DFT results

At the r²SCAN level, ordered Fr₃SeI₀.₅Br₀.₅ [P6̄m2] (-2% (0001) biaxial strain) (remark: without LO-TO splitting) shows a maximum zone-center phonon frequency (no LO-TO splitting) of 143 cm-1.

At the PET-OMAD-S+D3(BJ) (machine-learned potential) level, C10H9NO2 [P21] (remark: without LO-TO splitting) shows a maximum zone-center phonon frequency (no LO-TO splitting) of 3114 cm-1.

According to r²SCAN, half-Heusler TiRhBi (remark: without LO-TO splitting) has a maximum zone-center phonon frequency (no LO-TO splitting) of 210 cm-1.

At the GGA-PBEsol level, TaCu2In [Fm-3m] (+3% biaxial strain in the (110) plane, other dimensions held) (remark: without LO-TO splitting) shows a maximum zone-center phonon frequency (no LO-TO splitting) of 170 cm-1.

At the r²SCAN level, Li₁₀N₃Br [P6̄m2] (remark: has imaginary modes; without LO-TO splitting) shows a maximum zone-center phonon frequency (no LO-TO splitting) of 696 cm-1.

At the SevenNet-l3i5 (machine-learned potential) level, ordered In₀.₂Al₀.₈Sb [I4̄] (remark: without LO-TO splitting) shows a maximum zone-center phonon frequency (no LO-TO splitting) of 274 cm-1.

According to GGA-PBEsol, AgSeO₃ [P2₁/m] (+1.5% (001) biaxial strain) (remark: without LO-TO splitting) has a maximum zone-center phonon frequency (no LO-TO splitting) of 782 cm-1.

According to SevenNet-l3i5 (machine-learned potential), CsTl₂TaO₄ [Cm] (remark: without LO-TO splitting) has a maximum zone-center phonon frequency (no LO-TO splitting) of 811 cm-1.

At the MACE-MPA-0 (machine-learned potential) level, Ni₃S [C2/m] (remark: without LO-TO splitting) shows a maximum zone-center phonon frequency (no LO-TO splitting) of 305 cm-1.

According to r²SCAN+rVV10, B2 uranium monoantimonide (remark: without LO-TO splitting) has a maximum zone-center phonon frequency (no LO-TO splitting) of 114 cm-1.

According to HSE06, Zn₅NiO₆ [C2/m] (remark: without LO-TO splitting) has a maximum zone-center phonon frequency (no LO-TO splitting) of 542 cm-1.

At the r²SCAN level, EuOs₂P₂ [I4/mmm] (remark: without LO-TO splitting) shows a maximum zone-center phonon frequency (no LO-TO splitting) of 410 cm-1.

At the r²SCAN level, Cs2TlTaO4 [Imm2] (remark: has imaginary modes; without LO-TO splitting) shows a maximum zone-center phonon frequency (no LO-TO splitting) of 853 cm-1.

According to CHGNet 0.3.0 (machine-learned potential), Cu₂NiSn [P4/mmm] (remark: without LO-TO splitting) has a maximum zone-center phonon frequency (no LO-TO splitting) of 176 cm-1.

At the GGA-PBEsol level, Ga2SeTe2 [Cc] (-1.5% biaxial strain in the (010) plane) (remark: without LO-TO splitting) shows a maximum zone-center phonon frequency (no LO-TO splitting) of 268 cm-1.

At the r²SCAN+U level, K₂UBr₅ [Pnma] (remark: without LO-TO splitting) shows a maximum zone-center phonon frequency (no LO-TO splitting) of 159 cm-1.